Simulation summary

PET-OMAD-S (machine-learned potential) gives delta-WN (space group P-6m2) a direction-averaged CLTE at 300 K of 6.888 ppm/°C, a macroscopic Grüneisen parameter at 300 K of 2.201, a constant-pressure heat capacity (Cp) at 300 K of 41.62 J/(mol K) and an entropy at 298.15 K of 47.10 J/(mol K).
r2SCAN gives trigonal Ag2ScAlO4 (space group P-3m1) a lattice vibrational entropy at 50 K of 16.0 J/(mol K), a lattice vibrational entropy at 100 K of 48.0 J/(mol K), a lattice vibrational entropy at 200 K of 112.0 J/(mol K), a lattice vibrational entropy at 298 K of 167.2 J/(mol K), a lattice vibrational entropy at 600 K of 288.8 J/(mol K) and a lattice vibrational entropy at 1000 K of 386.4 J/(mol K).
PBEsol+DMFT gives Y2WCo2 (space group Immm) a linear specific heat coefficient γ of 11.140 mJ/(mol K²).
In the lab, VSi2 (P6222) shows a Sommerfeld coefficient of 6.06 mJ/(mol K²) (low-temperature specific heat) and a density of 4.71 g/cm³ (CrSi2 type, X-ray). r2SCAN predicts that C40 VSi2 (space group P6222) has an E above hull of 0.0 meV/atom, a cohesive energy per atom of 5.13 eV atom⁻¹, a DOS at the Fermi level of 0.52 per eV per atom, a bare electronic specific heat coefficient γ of 3.69 mJ/(mol K²) and a calculated density of 4.75 g/cc.
r2SCAN gives monoclinic Y2Zr2N3 (space group C2/m) a C_v(50 K) of 18.9 J/(mol K), a C_v(100 K) of 64.4 J/(mol K), a C_v(200 K) of 121.1 J/(mol K), a C_v(298 K) of 145.6 J/(mol K), a C_v(600 K) of 166.6 J/(mol K) and a C_v(1000 K) of 171.5 J/(mol K).
r2SCAN predicts that amorphous Ni61Au22B17 (remark: a learned potential made the glass; the alloy has partly unmixed) has a S_vib at T = 300 K of 3.75 k_B per atom and a vibrational zero-point energy of 40.9 meV/atom.
r2SCAN, harmonic predicts that Hf2Ta2C3 (space group R-3m) has an upper bound over lower bound of the lowest forbidden phonon frequency range (DFT-r2SCAN, 1 if there is none) of 2.15, a zero-point energy E_ZP from r2SCAN phonons of 64.4 meV/atom and a vib. entropy (298 K, r2SCAN) of 150.5 J/(mol K).
r2SCAN predicts that orthorhombic HfTaB2 (space group Amm2) has an E above hull of 10 meV/atom, a cohesive energy per atom of 7.51 eV atom⁻¹, a DOS at the Fermi level of 0.30 per eV per atom, a bare electronic specific heat coefficient γ of 2.80 mJ/(mol K²), a calculated density of 13.18 g/cc and an E_form (SOC) of -0.837 eV atom⁻¹.